Crystal, Space group, Theory, Resistivity times mean free path along worst axis [×10⁻¹⁶ Ω m²]
monoclinic GaTi5S8, Cm, DFT-r2SCAN, 134